Cu<sub>2</sub>SnAs<sub>2</sub> (I-42d) was studied in r2SCAN, where its volume of the unit cell (20 atoms) equals 410.9 Å³.
SnPtS<sub>4</sub> (P2/m) was studied in r2SCAN+D3(BJ)-ATM+SOC, where its volume of the unit cell (Z = 1) equals 126.7 Å³ and its volume per atom equals 21.12 Å³.
rock-salt potassium fluoride was studied in PBEsol, where its volume of the unit cell equals 150.4 Å³ and its number of atoms in the cell equals 8.
Within r2SCAN+U, LaY<sub>8</sub>Mn<sub>7</sub>O<sub>24</sub> (P-1) is found to have a volume of the unit cell of 477.2 Å³ and a number of formula units Z of 1.